Calculated properties

MgSc₂MoO₆ [P1] by r2SCAN+U -> energy separation to the next valence band of the same spin 0.02 eV
PbMn(PO₄)₂ [C2/m] by r2SCAN+U -> energy separation to the next valence band of the same spin 0.03 eV